{"compound": "Ca3RhPd2", "space_group": "#65", "method": "DFT (r2SCAN)", "rhodium electric field gradient (Vzz) [×10²¹ V/m²]": 0.93, "(Vxx − Vyy)/Vzz at the Rh site": 0.55}
{"compound": "Y4CO3", "space_group": "#13", "method": "DFT (r2SCAN)", "heat of formation [eV/atom]": -2.6}
{"compound": "In2AlNP2", "space_group": "I-4m2", "method": "HISS", "calculated band gap [eV]": 1.2}
{"compound": "CuInTiTe3", "space_group": "#63", "method": "r2SCAN+rVV10", "occupation n_3d per Cu atom": 9.8, "Cu 3d-band center vs. EF (occupied states) [eV]": -3.19, "occupation n_5s per In atom": 1.8, "In 5s-band center vs. EF (occupied states) [eV]": -4.08, "occupation n_5p per In atom": 1.3, "occupation n_3d per Ti atom": 2.8}
{"compound": "Nb3Rh2Au", "space_group": "#123", "method": "DFT (r2SCAN)", "shear elastic modulus [GPa]": 75.9, "Young modulus [GPa]": 204, "negative ratio of transverse to axial strain": 0.34, "density [g/cm^3]": 11.6, "bulk modulus B [GPa]": 218, "universal anisotropy factor AU": 1.9}
{"compound": "PdPS (palladium phosphide sulfide)", "space_group": "#60", "system": "nanosheet, 2-layer", "method": "HISS", "surface ionisation energy [eV]": 6.7}
{"compound": "Nb (110)/olivine-type BeAl2O4 (101) interface", "method": "r2SCAN+rVV10", "remark": "this method failed a lab check: a work of adhesion's change between two substrates", "W_sep [J/m²]": 1.90, "work of adhesion (limited to the metal's work of cohesion) [J/m²]": 1.90, "angle of contact [degrees]": 104}
{"compound": "ScZnRhO4", "space_group": "#74", "method": "MACE-MPA-0 (machine-learned potential)", "heat of formation [eV/atom]": -2.1}
{"compound": "VNi12Ge3", "space_group": "#123", "method": "DFT (r2SCAN)", "density [g/cm^3]": 9.20, "energy relative to the most stable decomposition products [meV per atom]": 1, "cohesive energy (E_coh) [eV/atom]": 4.75, "total density of states (TDOS) at EF [per eV per atom]": 0.29}
{"compound": "ScRh2Ga4", "space_group": "#166", "method": "DFT (PBEsol)", "heat of formation [eV/atom]": -0.7}
{"compound": "C14H14N2NiO5S2", "space_group": "#2", "method": "r2SCAN+rVV10", "average on-site plus induced spin moment μs per Ni [μ_B]": 2}
{"compound": "hexagonal diamond Si", "space_group": "P63/mmc", "system": "Sb on Si's site, in the growth that favours it most", "method": "r2SCAN with HSE06 band edges", "E_form at the VBM (q = +1) [eV]": 0.41, "E_form at the VBM (q = 0) [eV]": 1.36}
{"compound": "MoMnFeZn", "space_group": "F-43m", "method": "WC", "heat of formation [eV/atom]": 0.1}
{"compound": "PdAg", "space_group": "#59", "method": "DFT (r2SCAN)", "intraband plasma frequency [eV]": 5.68, "rms band velocity at the Fermi level [×10⁵ m/s]": 7.77, "electrical resistivity times electron MFP [×10⁻¹⁶ Ω m²]": 12.5, "minimum plasma frequency [eV]": 5.55, "largest principal plasma frequency [eV]": 5.83, "best-axis ρλ [×10⁻¹⁶ Ω m²]": 10.9}
{"compound": "NaCa3Sb2H", "space_group": "#71", "method": "r2SCAN + spin-orbit coupling", "spin splitting ΔEVB [meV]": 0.00, "valence-band spin-splitting constant [eV Å]": 0.00, "conduction-band spin splitting [meV]": 0.00, "spin-splitting coefficient αCB [eV Å]": 0.00}
{"compound": "In8SbAs7", "space_group": "#216", "method": "r2SCAN+rVV10", "specific heat c at room temperature [J/g·K]": 0.244}
{"compound": "Ba3(BO3)(PO4)", "space_group": "P63mc", "system": "electrons", "method": "r2SCAN + spin-orbit coupling", "Seebeck coefficient at 900 K and a carrier concentration of 1e+18 cm⁻³ [μV/K]": -589, "Seebeck coefficient at 900 K and a carrier concentration of 1e+19 cm⁻³ [μV/K]": -392, "Seebeck coefficient at 900 K and a carrier concentration of 1e+20 cm⁻³ [μV/K]": -201, "Seebeck coefficient at 900 K and a carrier concentration of 1e+21 cm⁻³ [μV/K]": -56}
{"compound": "Ce5CuSn3", "space_group": "#193", "system": "Sn-119 Moessbauer spectrometry", "method": "DFT (r2SCAN)", "Sn isomer shift relative to CaSnO3 or SnO2 [mm/s]": 1.89, "Mössbauer quadrupole splitting of tin [mm/s]": 0.49, "tin electric field gradient (Vzz) [×10²¹ V/m²]": -5.82, "(Vxx − Vyy)/Vzz at the Sn site": 0.36}
{"compound": "CsRbGa2As2O7", "space_group": "#44", "method": "DFT (r2SCAN)", "convex hull distance ΔE_hull [meV per atom]": 1, "cohesive energy (E_coh) [eV/atom]": 4.36, "density [g/cm^3]": 4.16}
{"compound": "CoNiAs", "space_group": "#38", "method": "DFT (r2SCAN)", "d ln M/d ln V": 2.79, "bulk modulus B [GPa]": 151}
{"compound": "Na2GeO3 (sodium germanate)", "space_group": "#36", "method": "DFT (r2SCAN)", "highest linear electro-optical (Pockels) coefficient [pm/V]": 1.01, "max. electro-optic FOM (n³r) [pm/V]": 4.28, "largest electro-optic n³r normalised to the permittivity along the field [pm/V]": 0.58}
{"compound": "Ca2PdCu3Ga4", "space_group": "#115", "method": "DFT (r2SCAN)", "occupation n_4d per Pd atom": 9.3, "Pd 4d-band center vs. EF (occupied states) [eV]": -3.50, "occupation n_3d per Cu atom": 9.7, "Cu 3d-band center vs. EF (occupied states) [eV]": -3.33, "occupation n_4s per Ga atom": 1.4, "Ga 4s-band center vs. EF (occupied states) [eV]": -6.38}
{"compound": "K2CdAu4S4", "space_group": "Ibam", "method": "DFT (r2SCAN)", "electronic dielectric constant": 5.33, "lattice contribution to the permittivity ε_latt": 3.98, "n": 2.31, "birefringence": 0.296, "sub-gap reflectivity R": 0.156, "electronic polarisability [Å³ per formula unit]": 38.8}
{"compound": "CuInSe2 (101) covered by trigonal SiO2 (10-10)", "method": "r2SCAN+rVV10", "smallest cross-interface atomic separation [Å]": 2.00}